First-principles data

* Al$_2$CaB$_2$O$_7$ [R32], Zn substitutional on Al, 1 in every 8 substituted: r2SCAN meta-GGA net spin moment of the cell 1 μB, largest spin moment on one atom 0.381 μB
* La3CuSiS7 [P63], Bi substituting for S (site 2 of 3), 1 in 14: r2SCAN meta-GGA net spin moment of the cell 1 μB, largest spin moment on one atom 0.226 μB
* PbN3Br [Pnma], C substituting for N (site 3 of 3), 1 in 24: r2SCAN+rVV10 net spin moment of the cell 1 μB, largest spin moment on one atom 0.262 μB
* AlCoMn$_2$ [F-43m], Cu substitutional on Co, x_Cu = 25%: SCAN net spin moment of the cell 34 μB, largest spin moment on one atom 3.801 μB
* CrCoMgS$_4$ [Imma], Nb substitutional on Cr, 1 in every 4 substituted: PBEsol+SOC (remark: doubtful: the moment doesn't fit the electron count, so bands are partly filled on this k-mesh) net spin moment of the cell 10.69 μB, largest spin moment on one atom 2.850 μB, largest orbital moment on one atom, in size 0.029 μB
* ordered Rb$_{0.5}$Li$_{0.5}$Cl [Cmcm], S substitutional on Cl (4-fold site), 1 in every 24 substituted: r2SCAN meta-GGA net spin moment of the cell 1 μB, largest spin moment on one atom 0.664 μB
* InPd [Pm-3m], Fe substitutional on Pd, 1 in every 16 substituted: DFT-LDA (remark: doubtful) net spin moment of the cell 1.855 μB
* Sr2SnO4 [Cmce], V substituting for Sr, 8.33% V: r2SCAN meta-GGA net spin moment of the cell 3 μB
* columbite-type stannic oxide, W substitutional on Sn, 1 in every 8 substituted: HISS net spin moment of the cell 2 μB
* Al$_4$Cu$_5$Ni [P3m1], Sn substitutional on Al (site 1 of 4), x_Sn = 8.33%: DFT (PBEsol) (remark: doubtful) net spin moment of the cell 0.568 μB
* alpha-quartz germanium oxide, Li substitutional on Ge, 1 in every 9 substituted: r2SCAN meta-GGA net spin moment of the cell 3 μB, largest spin moment on one atom 0.763 μB
* ordered Ga$_{0.375}$Al$_{0.625}$As [Pm], neutral As vacancy (site 3 of 8), simulation box of 32 atoms: r2SCAN meta-GGA net spin moment of the cell 0.968 μB, largest spin moment on one atom 0.114 μB
* triclinic CuWO4 [P-1], Cr substituting for W, 1 in 4: GAM (remark: not the ground state; doubtful: the moment doesn't fit the electron count, so bands are partly filled on this k-mesh) net spin moment of the cell 1.118 μB, largest spin moment on one atom 0.227 μB
* Mg3HgZn2Te6 [P3m1], Tl substituting for Hg, 1 in 4: DFT (PBEsol) (remark: doubtful: the moment doesn't fit the electron count, so bands are partly filled on this k-mesh) net spin moment of the cell 0.563 μB, largest spin moment on one atom 0.099 μB
* perovskite potassium tantalum oxide, Cr substitutional on Ta, x_Cr = 25%: mBEEF net spin moment of the cell 1 μB, largest spin moment on one atom 1.028 μB
* CrInS$_3$, neutral In vacancy in a sheet, simulation box of 20 atoms: r2SCAN meta-GGA (remark: doubtful) net spin moment of the cell 9 μB, largest spin moment on one atom 2.903 μB
* β-zinc(II) oxalate, Ga substitutional on Zn, 1 in every 6 substituted: r2SCAN+D3(BJ)-ATM net spin moment of the cell 1 μB, largest spin moment on one atom 0.070 μB
* CeRu2Ge2 [I4/mmm], neutral Ce vacancy, 25-atom cell: DFT (PBEsol) (remark: doubtful) net spin moment of the cell 2.121 μB
* CaCsHF$_2$ [P4/mmm], Sr substitutional on Cs, 1 in every 8 substituted: r2SCAN meta-GGA (remark: doubtful: the moment doesn't fit the electron count, so bands are partly filled on this k-mesh) net spin moment of the cell 0.556 μB, largest spin moment on one atom 0.025 μB
* stannite Cu2CdSiTe4 [I-42m], Mo substituting for Cu, 1 in 8: r2SCAN meta-GGA (remark: doubtful: the moment doesn't fit the electron count, so bands are partly filled on this k-mesh) net spin moment of the cell 0.747 μB, largest spin moment on one atom 0.413 μB
* orthorhombic perovskite lanthanum yttriate, Ca substitutional on Y, 1 in every 8 substituted: r2SCAN meta-GGA net spin moment of the cell 1 μB, largest spin moment on one atom 0.084 μB
* AlGa$_2$Ag$_3$Se$_6$ [I-4], Sn substitutional on Ga (site 2 of 3), 1 in every 4 substituted: PBEsol+D3 (remark: doubtful) net spin moment of the cell 0.236 μB, largest spin moment on one atom 0.042 μB
* wurtzite AlN [P63mc], Ir substituting for Al, 1 in 24: r2SCAN-L net spin moment of the cell 2 μB
* In5Ga3Te4Se4 [Pm], Br substituting for Te (site 4 of 4), 1 in 8: r2SCAN+D3(BJ) (remark: doubtful: the moment doesn't fit the electron count, so bands are partly filled on this k-mesh) net spin moment of the cell 0.557 μB, largest spin moment on one atom 0.069 μB